Calculated properties

Crystal & Symmetry & Method & Remark & Result \\
\hline
KNaRuBr6 & P312 & r2SCAN+rVV10 shifted to the HSE06 gap & - & calculated absorption onset relative to the band gap 0.07 eV; photon energy at which the direct absorption coefficient reaches 10 μm⁻¹ 2.48 eV; optical absorption coefficient for vertical transitions at a wavelength of 589 nm 0.059 per μm; theoretical maximum power conversion efficiency of a 0.5 μm thick solar cell from direct absorption 20.4 % \\
K$_3$MnSc$_2$S$_6$ & #12 & r2SCAN shifted to the HSE06 gap & - & calculated absorption onset relative to the band gap 0.02 eV; photon energy at which the direct absorption coefficient reaches 10 μm⁻¹ 2.70 eV; optical absorption coefficient for vertical transitions at a wavelength of 589 nm 4.1 per μm; theoretical maximum power conversion efficiency of a 0.5 μm thick solar cell from direct absorption 23.7 % \\
Na$_4$AgAt$_5$ & #166 & r2SCAN shifted to the HSE06 gap+SOC & - & calculated absorption onset relative to the band gap 0.41 eV; photon energy at which the direct absorption coefficient reaches 10 μm⁻¹ 3.70 eV; optical absorption coefficient for vertical transitions at a wavelength of 589 nm 0.094 per μm; theoretical maximum power conversion efficiency of a 0.5 μm thick solar cell from direct absorption 14.4 % \\
CoInTiSe$_3$ & #11 & r2SCAN shifted to the HSE06 gap & - & calculated absorption onset relative to the band gap 0.05 eV; photon energy at which the direct absorption coefficient reaches 10 μm⁻¹ 1.22 eV; optical absorption coefficient for vertical transitions at a wavelength of 589 nm 33 per μm; theoretical maximum power conversion efficiency of a 0.5 μm thick solar cell from direct absorption 29.9 % \\
BaLaAuTeS$_2$ & #63 & r2SCAN+rVV10 shifted to the HSE06 gap & - & calculated absorption onset relative to the band gap 0.66 eV; photon energy at which the direct absorption coefficient reaches 10 μm⁻¹ 2.94 eV; optical absorption coefficient for vertical transitions at a wavelength of 589 nm 0.64 per μm; theoretical maximum power conversion efficiency of a 0.5 μm thick solar cell from direct absorption 15.9 % \\
Ag$_5$Zn$_2$F$_{12}$ & #12 & r2SCAN shifted to the HSE06 gap & - & calculated absorption onset relative to the band gap 0.01 eV; photon energy at which the direct absorption coefficient reaches 10 μm⁻¹ 1.66 eV; optical absorption coefficient for vertical transitions at a wavelength of 589 nm 25 per μm; theoretical maximum power conversion efficiency of a 0.5 μm thick solar cell from direct absorption 31.4 % \\
Li$_3$NdHo$_2$Te$_6$ & #12 & r2SCAN+rVV10 shifted to the HSE06 gap & 4f levels left out & calculated absorption onset relative to the band gap 1.25 eV; photon energy at which the direct absorption coefficient reaches 10 μm⁻¹ 2.82 eV; optical absorption coefficient for vertical transitions at a wavelength of 589 nm 0.00 per μm; theoretical maximum power conversion efficiency of a 0.5 μm thick solar cell from direct absorption 5.0 % \\
LiBiSnTe$_3$ & #156 & r2SCAN shifted to the HSE06 gap+SOC & - & calculated absorption onset relative to the band gap 0.14 eV; photon energy at which the direct absorption coefficient reaches 10 μm⁻¹ 0.98 eV; optical absorption coefficient for vertical transitions at a wavelength of 589 nm 64 per μm; theoretical maximum power conversion efficiency of a 0.5 μm thick solar cell from direct absorption 1.0 % \\
LiPuS$_2$ & #166 & r2SCAN shifted to the HSE06 gap & - & calculated absorption onset relative to the band gap 0.79 eV; photon energy at which the direct absorption coefficient reaches 10 μm⁻¹ 2.33 eV; optical absorption coefficient for vertical transitions at a wavelength of 589 nm 0.38 per μm; theoretical maximum power conversion efficiency of a 0.5 μm thick solar cell from direct absorption 11.3 % \\
KAg$_3$Se$_2$ & #12 & r2SCAN shifted to the HSE06 gap & - & calculated absorption onset relative to the band gap 0.14 eV; photon energy at which the direct absorption coefficient reaches 10 μm⁻¹ 1.97 eV; optical absorption coefficient for vertical transitions at a wavelength of 589 nm 12 per μm; theoretical maximum power conversion efficiency of a 0.5 μm thick solar cell from direct absorption 21.9 % \\
SnSiTe$_3$ & #12 & r2SCAN+rVV10 shifted to the HSE06 gap & - & calculated absorption onset relative to the band gap 0.39 eV; photon energy at which the direct absorption coefficient reaches 10 μm⁻¹ 1.09 eV; theoretical maximum power conversion efficiency of a 0.5 μm thick solar cell from direct absorption 3.0 % \\
NaCrSeS & #160 & r2SCAN shifted to the HSE06 gap & - & calculated absorption onset relative to the band gap 0.56 eV; photon energy at which the direct absorption coefficient reaches 10 μm⁻¹ 2.56 eV; optical absorption coefficient for vertical transitions at a wavelength of 589 nm 0.00 per μm; theoretical maximum power conversion efficiency of a 0.5 μm thick solar cell from direct absorption 10.4 % \\